At the r²SCAN level, RbS2IO8 (space group C2/m, no. 12) shows a shear modulus of 6.4 GPa, an elastic modulus (E) of 16.9 GPa, a Poisson's ratio σ of 0.32, a volumetric mass density of 3.11 g/cm^3, a bulk modulus under hydrostatic loading of 9.8 GPa and a universal elastic anisotropy index of 19.
According to r²SCAN, Sc3Mg3Pt2 (space group P-62m, no. 189) has a shear modulus of 26.5 GPa, an elastic modulus (E) of 71.8 GPa, a Poisson's ratio σ of 0.36, a volumetric mass density of 6.08 g/cm^3, a bulk modulus under hydrostatic loading of 83.5 GPa and a universal elastic anisotropy index of 0.04.
At the r²SCAN level, Ca5Pd3N5 (space group P4/mmm, no. 123) shows a shear modulus of 52 GPa and an elastic modulus (E) of 131 GPa.
According to r²SCAN, BaAlSi5O2N7 (space group P1, no. 1) has a shear modulus of 93.5 GPa, an elastic modulus (E) of 236 GPa, a Poisson's ratio σ of 0.26, a volumetric mass density of 3.69 g/cm^3, a bulk modulus under hydrostatic loading of 161 GPa and a universal elastic anisotropy index of 0.49.
According to r²SCAN, Ba2Sn2Bi (space group Immm) has a shear modulus of 18 GPa and an elastic modulus (E) of 45 GPa.
According to r²SCAN, ScZr6N8 (space group Fm-3m, no. 225) has a shear modulus of 170 GPa and an elastic modulus (E) of 412 GPa.
At the r2SCAN+rVV10 level, Ba4TiP4 (space group P-43n, no. 218) shows a shear modulus of 19.9 GPa, an elastic modulus (E) of 52.1 GPa, a Poisson's ratio σ of 0.31, a volumetric mass density of 4.19 g/cm^3, a bulk modulus under hydrostatic loading of 45.3 GPa and a universal elastic anisotropy index of 0.30.
According to r2SCAN+rVV10, RbDy2CuSe4 (space group Cmcm) has a shear modulus of 29.7 GPa, an elastic modulus (E) of 75.0 GPa, a Poisson's ratio σ of 0.26, a volumetric mass density of 6.37 g/cm^3, a bulk modulus under hydrostatic loading of 52.8 GPa and a universal elastic anisotropy index of 0.42.